Simulation summary

Au4Ga4Sn3 (space group Immm, orthorhombic) by DFT-r2SCAN → calculated Eg^SOC 0.00 eV
LaAu5 (space group F-43m, cubic) by DFT-r2SCAN → calculated Eg^SOC 0.00 eV
HfPt3Al (space group C2/m, monoclinic) by DFT-r2SCAN → calculated Eg^SOC 0.00 eV
MgNi6Sn (space group P-6m2, hexagonal) by DFT-r2SCAN → calculated Eg^SOC 0.00 eV
Ba2PdPt3Al4 (space group P-4m2, tetragonal) by DFT-r2SCAN → calculated Eg^SOC 0.00 eV
Mg2TaIr3 (space group Cmmm, orthorhombic) by DFT-r2SCAN → calculated Eg^SOC 0.00 eV
AgRhIrO6 (space group P-31c, trigonal) by DFT-r2SCAN → calculated Eg^SOC 0.00 eV
TaCrIr2 (space group I4/mmm) by DFT-r2SCAN → calculated Eg^SOC 0.00 eV